Computed values

- orthorhombic SrSn2Se3 in Immm: LDA cell volume 323.1 Å³, number of atoms in the cell 12
- Re2Be3B in P63/mmc: r2SCAN volume of the conventional unit cell 112.2 Å³, number of atoms in the cell 12, volume per atom 9.350 Å³
- trigonal CdIn2SnO6 in P-3m1: MACE-MPA-0+D3(BJ) (machine-learned potential) unit cell volume 134.8 Å³, number of formula units Z 1, volume per atom 13.48 Å³
- orthorhombic Sr2Co5B4 in Fmmm: PBE unit cell volume (44 atoms) 537.2 Å³, volume per atom 12.21 Å³
- Ti3TaFe2Ru6Ge4 in R-3m: r2SCAN volume of the unit cell (hexagonal axes) 657.1 Å³, number of formula units Z 3
- rhombohedral GeSb2Se2Te2 in R3m: LDA unit cell volume (hexagonal axes) 565.3 Å³, number of atoms in the cell 21
- tetragonal Mg3Fe9O16 in I-42d: r²SCAN+U unit cell volume 1219 Å³, number of atoms in the cell 112
- MgDy in Pm-3m: PBEsol volume of the conventional unit cell (2 atoms) 53.67 Å³, volume per atom 26.83 Å³
- rhombohedral Zn7SeTe6 in R3m: PBEsol unit cell volume (hexagonal axes) 1138 Å³, number of formula units Z 3
- orthorhombic SnSi3 in Imm2: PET-OMat-S (machine-learned potential) volume of the unit cell 380.6 Å³, number of formula units Z 4
- tetragonal Pt3Fe3Co2 in P-4m2: PET-OMat-S (machine-learned potential) unit-cell volume 105.6 Å³, number of atoms in the cell 8
- trigonal Pb2Si3C5 in P3m1: PBE conventional cell volume (Z = 1) 135.7 Å³, volume per atom 13.57 Å³
- InGa2Al2P3Sb2 in Cm: LDA cell volume V (20 atoms) 473.7 Å³, volume per atom 23.68 Å³
- Sr2CrO2Cl2 in I4/mmm: HSE06 (remark: not the ground state) unit cell volume (14 atoms) 257.2 Å³, volume per atom 18.37 Å³
- trigonal NbPt2Se3Te3 in P3m1: BEEF-vdW cell volume V 233.2 Å³, number of formula units Z 1
- monoclinic HgNbSe3 in C2: r²SCAN+rVV10 unit cell volume (80 atoms) 2184 Å³, volume per atom 27.30 Å³
- Ga3AlN4 in P3m1: PBEsol+D3 unit cell volume (8 atoms) 88.98 Å³, volume per atom 11.12 Å³
- cubic Na3In2V3O12 in Ia-3d: r2SCAN unit cell volume (160 atoms) 2032 Å³, volume per atom 12.70 Å³
- trigonal RbScGeBr6 in P312: mBEEF volume of the unit cell (Z = 1) 327.6 Å³, volume per atom 36.40 Å³
- Hg2Nb2O6Se in Fd-3m: r2SCAN cell volume V (88 atoms) 1274 Å³
- Ta3PdAl2C in Fd-3m: r2SCAN unit cell volume (Z = 16) 1622 Å³, volume per atom 14.48 Å³
- orthorhombic Ti2NbN3 in Immm: PBE volume of the conventional unit cell 120.1 Å³, number of atoms in the cell 12
- monoclinic ZrMoO4 in P21/c: r2SCAN cell volume 286.8 Å³, number of atoms in the cell 24
- monoclinic Bi7Ga2O11 in Cc: r²SCAN+rVV10 unit cell volume 1314 Å³, number of formula units Z 4